Computed values

* monoclinic Co₂PuBr₈ in C2/m: r2SCAN+U+rVV10 energy of formation -0.99 eV per atom
* tetragonal MnFe in P4/mmm: LDA (remark: doubtful: it includes the strain energy of another functional's geometry) energy of formation -0.08 eV per atom
* orthorhombic NiSeO₃ (nickel selenite) in Pnma: r2SCAN+U+rVV10 energy of formation -1.07 eV per atom [measured: NiSeO3 (phase not stated): formation enthalpy -135.6 kcal/mol (298 K)]
* monoclinic Cd₅S₂Se₂Te in C2/m: BLYP (remark: doubtful: it includes the strain energy of another functional's geometry) energy of formation -0.34 eV per atom
* YTi3Bi4 in Fmmm: r2SCAN energy of formation -0.48 eV per atom
* orthorhombic Ho₃Cu₄Ge₄ in Immm: r2SCAN energy of formation -0.70 eV per atom
* orthorhombic Rh₂RuTe₆ in Pnnm: r2SCAN+rVV10 energy of formation -0.41 eV per atom
* monoclinic SrAsP₂ in Cm: r2SCAN energy of formation -0.75 eV per atom